Computed values

## Sn₂Pt₂S₇Te (Cm, no. 8)
SCAN+rVV10 results
electron effective mass: 0.40 m_e

## Na₃ScU₂N₆ (sodium scandium uranium nitride) (C2/m, no. 12)
r²SCAN shifted to the HSE06 gap results
refractive index at long wavelengths: 2.51
electronic permittivity: 6.32
refractive index at 589 nm: 2.70
birefringence at long wavelengths: 0.504
birefringence at 589 nm: 0.616
Abbe number: 9.5